Simulation summary

| Crystal | Space group | Method | Result |
|---|---|---|---|
| Li<sub>6</sub>AsO<sub>5</sub>I | F-43m, no. 216 | r2SCAN+D3(BJ)-ATM | cell volume V (Z = 4) 614.6 Å³ |
| Cd<sub>8</sub>S<sub>3</sub>Se<sub>5</sub> | R3m, no. 160 | GGA-PBEsol | cell volume V (hexagonal axes, 48 atoms) 1292 Å³ |
| HfOSe | P4/nmm, no. 129 | GGA-PBEsol | cell volume V (Z = 2) 85.73 Å³; volume per atom 14.29 Å³ |
| α-CsCl | Pm-3m | PET-OMAD-S+D3(BJ) (machine-learned potential) | cell volume V 63.07 Å³; number of atoms in the cell 2; volume per atom 31.54 Å³ |
| In<sub>4</sub>As<sub>3</sub>Sb | R3m, no. 160 | PET-MAD-S 1.6 (machine-learned potential) | cell volume V (hexagonal axes) 718.9 Å³; number of formula units Z 3 |
| MoWSb<sub>3</sub> | Cm, no. 8 | GGA-PBEsol | cell volume V (Z = 4) 414.9 Å³; volume per atom 20.74 Å³ |
| FeCo<sub>2</sub>Ni | R-3m, no. 166 | PET-OMat-S (machine-learned potential) | cell volume V (hexagonal axes) 132.3 Å³; number of atoms in the cell 12 |
| InI | Cmcm, no. 63 | DFT-LDA | cell volume V 269.0 Å³; number of formula units Z 4; volume per atom 33.62 Å³ |
| SnSiO4 | I-4m2 | r²SCAN | cell volume V 132.8 Å³; number of formula units Z 2; volume per atom 11.07 Å³ |
| Au<sub>3</sub>BiSe<sub>4</sub> | C2/m, no. 12 | AM05 | cell volume V 363.9 Å³; number of formula units Z 2 |
| Mg<sub>2</sub>CrWO<sub>6</sub> | P1, no. 1 | r2SCAN+U | cell volume V 103.5 Å³; number of formula units Z 1 |
| NaBaSeF | P4/nmm, no. 129 | r2SCAN+rVV10 | cell volume V 190.5 Å³; number of atoms in the cell 8 |
| Pb<sub>2</sub>ZrTiO<sub>6</sub> | I4/m, no. 87 | MACE-MPA-0 (machine-learned potential) | cell volume V (20 atoms) 271.0 Å³; volume per atom 13.55 Å³ |
| ZrNb<sub>2</sub>MoS<sub>8</sub> | P3m1, no. 156 | rVV10 | cell volume V 245.3 Å³; number of atoms in the cell 12; volume per atom 20.44 Å³ |
| Li<sub>12</sub>Ca<sub>2</sub>La<sub>2</sub>Te<sub>3</sub> | P4/nmm, no. 129 | GGA-PBEsol | cell volume V (38 atoms) 964.8 Å³ |
| Al<sub>6</sub>AsSb<sub>5</sub> | Pmm2, no. 25 | PET-MAD-S 1.6 (machine-learned potential) | cell volume V 340.4 Å³; number of formula units Z 1 |
| Be4Te3Se | I-42m | r2SCAN+rVV10 | cell volume V 335.8 Å³; number of formula units Z 2; volume per atom 20.99 Å³ |
| Sn₂HfRuO₆ (tin hafnium ruthenium oxide) | C2/m | GGA-PBE | cell volume V (20 atoms) 264.6 Å³; volume per atom 13.23 Å³ |
| C13H10ClNO | P-1 | r2SCAN+rVV10 | cell volume V (Z = 2) 503.9 Å³ |
| TiSiAs | P4/nmm | r²SCAN | cell volume V (6 atoms) 94.26 Å³ |
| BaCaPb<sub>2</sub>O<sub>6</sub> | P4/mmm, no. 123 | SevenNet-l3i5 (machine-learned potential) | cell volume V 159.2 Å³; number of formula units Z 1 |
| Hf2GaC | P63/mmc | MACE-MPA-0 (machine-learned potential) | cell volume V (Z = 2) 131.4 Å³ |
| HoVO<sub>4</sub> | I4<sub>1</sub>/amd, no. 141 | BEEF-vdW | cell volume V (24 atoms) 326.9 Å³; volume per atom 13.62 Å³ |
| MgY<sub>2</sub>NiCu | Cmmm, no. 65 | PET-OMat-S (machine-learned potential) | cell volume V 419.7 Å³; number of atoms in the cell 20 |